Calculated properties

PBEsol predicts that NiIr2Fe [No. 119] has a net magnetic moment of 0.63 μB/atom.
r2SCAN, at 300 K with vibrations predicts that Sn2Mn6CN [No. 123] has a volume at 300 K with vibrations by r2SCAN of 14.09 Å³ per atom.
PET-MAD-S 1.6 (machine-learned potential) predicts that Sn3In2Ba3 [No. 63] has a bulk modulus of 31 GPa.
r2SCAN+rVV10 predicts that iridium diselenide [No. 164] has a net magnetic moment of 0.00 μB/atom.
PBEsol predicts that MgCa2SbAs [No. 36] has a bulk modulus of 43 GPa.
r2SCAN+rVV10 gives ZrTe4 [No. 124] a rms displacement along one axis at 298 K (Zr) of 0.091 Å and a rms displacement along one axis at 298 K (Te) of 0.099 Å.
r²SCAN gives RbRh(SO4)2 [C2/m] a mean electron effective mass of 2.10 m_e.
r2SCAN+U predicts that BiMnO5As [No. 2] has a field gradient Vzz (Bi) of -76.4 ×10²¹ V/m², a field gradient's asymmetry (Bi) of 0.40, a quadrupole coupling size (Bi) of 780 MHz, a highest NQR line (Bi) of 128 MHz, a field gradient Vzz (Mn) of 2.60 ×10²¹ V/m² and a field gradient's asymmetry (Mn) of 0.05.
r2SCAN + SOC predicts that MgBa2AsP [No. 36] has a undoped conductivity over relaxation time (600 K) of 1.7e-05 ×10¹⁸ per Ω m s and a undoped conductivity over relaxation time (900 K) of 0.0022 ×10¹⁸ per Ω m s.
SevenNet-l3i5 (machine-learned potential) predicts that Ga2AlZn3Y6 [No. 71] has a bulk modulus of 64 GPa.
r²SCAN gives M'-fergusonite europium orthotantalate an electrons per atom (filled shells, Eu 5d) of 1.1, a band centre from the valence band top (filled shells, Eu 5d) of -3.01 eV, an electrons per atom (filled shells, Eu 4f) of 6.2, a band centre from the valence band top (filled shells, Eu 4f) of -0.75 eV, an electrons per atom (filled shells, Ta 5d) of 2.3 and a band centre from the valence band top (filled shells, Ta 5d) of -3.62 eV.
r²SCAN predicts that Ga6CuRu5 [No. 71] has a mean interband ε2 from 800 to 2500 nm of 29.
r²SCAN predicts that GaInPdSr [No. 160] has an absorption of a small sphere in water (400 to 700 nm) of 32 μm²/μm³ and an absorption of a small sphere in water (700 to 1350 nm) of 7.2 μm²/μm³.
r2SCAN+rVV10 predicts that P42/nmc ZrO2(001) on P4/nmm BiOF(001) has a work of separation of 1.21 J/m², a shortest distance across of 2.28 Å and an interface dipole of 0.931 eV.
r2SCAN+rVV10 predicts that PrOBr(001) on top of Lu2O3(110) has a work of separation of 0.32 J/m², a shortest distance across of 3.05 Å and an interface dipole of -0.06 eV.
r2SCAN+SOC gives InZr2B2 [No. 65] a density of states within about 0.2 eV of the Fermi level of 0.323 states/eV per atom.
r2SCAN+rVV10 predicts that UI2F [No. 160] has a formation energy of -2.20 eV/atom.
PBEsol gives Sn4ZnPt2 [No. 166] a volume of 21.5 Å³/atom.
r2SCAN+rVV10 predicts that BiZnBa2As [No. 36] has a bulk modulus of 37 GPa.
r²SCAN predicts that La2Ag3Zn [Cm] has an elastic constant (C46) of 2.0 GPa.
r²SCAN predicts that Rh4LaGe6 [No. 121] has a states at the Fermi level per eV per atom of its element (La 5d) of 0.27, a states at the Fermi level per eV per atom of its element (La 4f) of 0.059, a states at the Fermi level per eV per atom of its element (Rh 4d) of 0.35, a states at the Fermi level per eV per atom of its element (Ge 4s) of 0.024 and a states at the Fermi level per eV per atom of its element (Ge 4p) of 0.25.
MACE-MPA-0 (machine-learned potential) gives AuIr4Lu [No. 216] (fixed LuNi4Au cell) a lowest optical phonon at the zone centre (negative if imaginary) of -40.21 cm⁻¹.
PBEsol gives Mn2HfBa3O9 [No. 164] (sheared by +4.5% between the [0001] and [11-20] axes) (remark: doubtful) a mean electron effective mass of 0.60 m_e.
r²SCAN gives ZnAg8 [No. 139] a unscreened plasma energy of free electrons of 8.29 eV, a least unscreened plasma energy over polarisations of 8.15 eV, a plasmonic quality −ε1/ε2 at 633 nm of 9.5, a sunlight absorbed by an opaque piece of 8 %, a daylight through a 10 nm film of 54 % and a width of hyperbolic range of 0.00 eV.
HSE06 predicts that the (100) surface of Cs2UO4 [I4/mmm] (4.4 Å film) has a calculated smallest direct gap of 3.619 eV.
HSEsol gives Cu2Hf [No. 191] (+2.25% biaxial strain parallel to (0001), zero out-of-plane strain) a density of states within about 0.2 eV of the Fermi level of 0.397 states/eV per atom, a mean Fermi velocity of 5.476 10⁵ m/s and a mean in-plane stress, positive in tension of 7.364 GPa.
r²SCAN predicts that Fr4KLiGa2F12 [R-3m] has an energy above hull of 0.0 meV/atom, a density of 5.93 g/cm³ and a formation energy with spin-orbit coupling of -3.056 eV/atom.
r²SCAN gives GaMoTaTi(100) [No. 99] (TiTa termination above MoGa) a work function of 4.16 eV.
PBEsol + SOC gives CuPt7 [No. 225] a resistivity rise at 300 K of 0.35 % per K, a resistivity at 77 K of 2.2 μΩ cm, a resistivity of 8nm wire along best of three axes at 300 K of 20 μΩ cm, a current weighted mean free path at 300 K of 6.2 nm, a Drude lifetime at 300 K of 11 fs and an electronic thermal conductivity by Wiedemann Franz at 300 K of 63 W/(m K).
r2SCAN+rVV10 predicts that NpSr2Na3S6 [No. 12] has an electron mass (along a) of 2.4 m_e.
PET-OMat-S (machine-learned potential) predicts that V2CoBa3O9 [No. 164] has a bulk modulus of 127 GPa.
r²SCAN predicts that BiRh3Mg2 [No. 164] has a states at the Fermi level per eV per atom of its element (Rh 4d) of 0.53, a states at the Fermi level per eV per atom of its element (Bi 6s) of 0.068 and a states at the Fermi level per eV per atom of its element (Bi 6p) of 0.39.